We ran r²SCAN+U+rVV10 on saltonseaite (K3NaMnCl6) [R-3c] and found that its √⟨u_c²⟩ of Cl at 298 K is 0.132 Å and its rms vibrational amplitude of chlorine in a direction perpendicular to c at 298 K is 0.140 Å. We ran DFT-r2SCAN on Na2BaPbO4 [I-42m] and found that its basal-plane hole effective mass is 5.2 m0 and its hole effective mass along [001] is 1.7 m0. When TlGeClF2 [P21/m] is calculated with DFT-HSE06, the theoretical smallest direct band-gap energy Eg,dir is 4.46 eV, the theoretical electronic band gap Eg with SOC included is 4.16 eV and the theoretical direct gap Eg,dir with spin-orbit coupling included is 4.30 eV. When the (11-20) facet of Sr3SSe2 [P-3m1] (6.5 Å film) is calculated with DFT-HSE06, the theoretical minimum direct band gap is 1.991 eV.